Calculated properties

formula & space group & theory & ratio of the lowest phonon gap's upper edge to its lower (1 if there is no gap) by r2SCAN & zero-point energy by r2SCAN [meV per atom] & vibrational entropy at 298 K by r2SCAN [J/(mol K)] \\
\hline
orthorhombic NbSi & Cmcm, no. 63 & r2SCAN, harmonic & 1.37 & 49.0 & 47.6 \\